According to r2SCAN+rVV10, melt-quenched amorphous (TiO2)0.901(La2O3)0.099 (remark: a learned potential made the glass; this method failed its lab check; its conductivities tend to be low) has an Allen–Feldman (AF) thermal conductivity at T = 300 K of 1.05 W/mK and an α(300 K) of 0.406 mm²/s. According to r2SCAN+rVV10, melt-quenched amorphous (SnO2)0.622(ZnO)0.342(Al2O3)0.036 (remark: a learned potential made the glass; this method failed its lab check; its conductivities tend to be low) has an Allen–Feldman (AF) thermal conductivity at T = 300 K of 0.824 W/mK and an α(300 K) of 0.321 mm²/s. According to r2SCAN+rVV10, melt-quenched amorphous Ge8Se61S31 (at.%) (remark: a learned potential made the glass; this method failed its lab check; its conductivities tend to be low) has an Allen–Feldman (AF) thermal conductivity at T = 300 K of 0.129 W/mK and an α(300 K) of 0.0995 mm²/s. According to r2SCAN+rVV10, melt-quenched amorphous Ge30As12Sb13Te45 (at.%) (remark: a learned potential made the glass; this method failed its lab check; its conductivities tend to be low) has an Allen–Feldman (AF) thermal conductivity at T = 300 K of 0.153 W/mK and an α(300 K) of 0.119 mm²/s. According to r2SCAN+rVV10, melt-quenched amorphous O66.67Te33.33 (remark: a learned potential made the glass; this method failed its lab check; its conductivities tend to be low) has an Allen–Feldman (AF) thermal conductivity at T = 300 K of 0.529 W/mK and an α(300 K) of 0.254 mm²/s. At the r2SCAN+rVV10 level, amorphous Pb50Zr50 oxide (remark: a learned potential made the glass; this method failed its lab check; its conductivities tend to be low) shows an Allen–Feldman (AF) thermal conductivity at T = 300 K of 0.529 W/mK and an α(300 K) of 0.263 mm²/s. At the r2SCAN+rVV10 level, melt-quenched amorphous Sb41Se59 (at.%) (remark: a learned potential made the glass; this method failed its lab check; its conductivities tend to be low) shows an Allen–Feldman (AF) thermal conductivity at T = 300 K of 0.188 W/mK and an α(300 K) of 0.144 mm²/s. At the r2SCAN+rVV10 level, melt-quenched amorphous Si0.8Al0.2O0.8N0.74 (remark: a learned potential made the glass; this method failed its lab check; its conductivities tend to be low) shows an Allen–Feldman (AF) thermal conductivity at T = 300 K of 1.18 W/mK and an α(300 K) of 0.577 mm²/s.